r2SCAN+D4+SOC run on AsPTe3 (C2/m) finished: volume of the conventional unit cell (20 atoms) = 548.6 Å³